Calculated properties

[HSE] rhombohedral PuKO2 (space group R-3m): calculated least direct gap = 1.67 eV